Computed values

r²SCAN+rVV10 predicts that CsPdF<sub>5</sub> (space group P2<sub>1</sub>) has a volume of 16.8 Å³/atom.
LDA gives TiSiC<sub>2</sub> (space group P-4m2) (-1% equibiaxial strain in (110)) an energy relative to the unstrained cell of 1.740 meV/atom and a mean in-plane stress, positive in tension of -2.390 GPa.
PET-OMAD-S (machine-learned potential) gives ordered Si<sub>0.5</sub>Sn<sub>0.5</sub> (space group Pmm2) a volume of 26.7 Å³/atom.
r²SCAN+rVV10 gives BaHgGe2Se6 (space group P1) a density of 5.76 g/cm³, an energy above competing phases of 3 meV/atom and a cohesive energy of 3.49 eV/atom.
LDA predicts that GePbC<sub>2</sub> (space group P-4m2) has a bulk modulus of 152 GPa.
r2SCAN gives ThPdSn (space group F-43m) a density of 9.75 g/cm³, an energy above competing phases of -116 meV/atom and a cohesive energy of 5.39 eV/atom.
G₀W₀@HSE06 with spin-orbit coupling predicts that AuScO<sub>2</sub> (space group R-3m) (start: HSE06) has a calculated band gap of 3.33 eV.
GW (G₀W₀@PBEsol) predicts that rorisite (CaFCl) (space group P4/nmm) (at 2 GPa) has a calculated smallest direct gap of 8.789 eV.
r2SCAN predicts that LiScTl (space group P63/mmc) has a shear modulus of 44 GPa and a Young's modulus of 104 GPa.
r2SCAN gives Sc<sub>4</sub>NiPt (space group I422) a volume of 19.8 Å³/atom.
PBE+D3(BJ) predicts that zinc-blende BP (+1.6% uniaxial deformation along [001]) has a hole mass (harmonic mean over directions) of 0.281 m_e, an energy relative to the unstrained cell of 2.939 meV/atom and a uniaxial stress, positive in tension of 5.203 GPa.
PBE+D3(BJ) predicts that rock-salt SrS (-1.5% equibiaxial strain in (001)) has a hole mass (harmonic mean over directions) of 0.522 m_e, an energy relative to the unstrained cell of 5.964 meV/atom and a mean in-plane stress, positive in tension of -2.262 GPa.